First-principles data

r2SCAN+U gives CeMn3Cr4O12 (space group Im-3, cubic) a volume of the unit cell (40 atoms) of 407.2 Å³. r2SCAN meta-GGA predicts that cubic Nb$_{3}$Au (space group Pm-3n, No. 223) has a volume of the unit cell (8 atoms) of 141.8 Å³. r2SCAN meta-GGA predicts that Cs2TeBr2F4 (space group I4/mmm) has a volume of the unit cell of 570.8 Å³, a number of formula units Z of 2 and a volume per atom of 31.71 Å³. HSE06 hybrid DFT predicts that tetragonal Nb$_{5}$Co (space group P4/mmm, No. 123) has a volume of the unit cell of 99.00 Å³ and a number of formula units Z of 1.